According to r2SCAN, SrTi₂O₅ in C2 has a n for E ∥ (θ = 7° from z, φ = 180° from x) of 2.134, a n for E ∥ (θ = 83° from z, φ = 0° from x) of 2.181 and a refractive index for light polarized along the b axis of 2.245.